DFT results

## HgGe3Te4 (Pm-3m)
r²SCAN+rVV10 results
formation enthalpy: -0.03 eV/atom

## lead(II) fluoride (P4_2/mnm)
GGA-PBE results
formation enthalpy: -2.32 eV/atom
experimental value: PbF2 (phase not stated): formation enthalpy -677 kJ/mol (298 K)

## Cd3Te2Cl2 (I2_13)
r²SCAN+rVV10 results
formation enthalpy: -0.83 eV/atom

## perovskite strontium tantalum oxynitride (I4/mcm)
HSE06 hybrid DFT results
formation enthalpy: -2.44 eV/atom

## hexagonal barium aluminosilicate (P-3c1)
GGA-PBEsol results
formation enthalpy: -3.06 eV/atom
experimental value: BaAl2Si2O8 (phase not stated): formation enthalpy -4222.1 kJ/mol (298 K)

## Na3Co2S2Cl3 (I4/mmm)
r²SCAN+rVV10 results
formation enthalpy: -1.38 eV/atom

## Cs2LiSbS4 (I-42m)
r²SCAN+rVV10 results
formation enthalpy: -1.04 eV/atom

## strontium hexafluorotitanate (R-3m)
r2SCAN meta-GGA results
formation enthalpy: -3.93 eV/atom

## alane (R-3c)
PET-OMat-S (machine-learned potential) results
formation enthalpy: -0.03 eV/atom
experimental value: formation enthalpy -11 kJ/mol

## beta-KTe (P63/mmc)
r²SCAN+rVV10 results
formation enthalpy: -1.00 eV/atom

## NaMgCd3P3 (P2_1/m)
GGA-PBEsol results
formation enthalpy: -0.29 eV/atom

## K2Li3Sb (P-3m1)
r2SCAN meta-GGA results
formation enthalpy: -0.44 eV/atom

## LaYAl2 (P2_1/m)
r2SCAN meta-GGA results
formation enthalpy: -0.41 eV/atom

## mullite-type PbAlO(BO3)
r2SCAN meta-GGA results
formation enthalpy: -2.53 eV/atom

## yttrium chloride (C2/m)
r²SCAN+D4 results
formation enthalpy: -2.67 eV/atom
experimental value: formation enthalpy -984 kJ/mol (298 K)

## beryllium titanate (Pmc2_1)
r2SCAN meta-GGA results
formation enthalpy: -3.09 eV/atom

## K2LiS (P4/nmm)
GGA-PBEsol results
formation enthalpy: -0.89 eV/atom

## NaGa3O2F6 (P-3m1)
r²SCAN0 results
formation enthalpy: -2.76 eV/atom

## GdBN2 (R-3m)
GGA-PBE results
formation enthalpy: -1.30 eV/atom

## LiMnP (P4/nmm)
r²SCAN+rVV10 results
formation enthalpy: -0.76 eV/atom

## Gd3CdC (Pm-3m)
r2SCAN meta-GGA results
formation enthalpy: -0.34 eV/atom

## SnGeS2Se2 (Pm)
PET-MAD-S 1.6+D3(BJ) (machine-learned potential) results
formation enthalpy: -0.36 eV/atom

## rubidium ferrite (Pna2_1)
r²SCAN+U results
formation enthalpy: -1.78 eV/atom

## Ge4Te3Se (R3m)
r2SCAN meta-GGA results
formation enthalpy: -0.05 eV/atom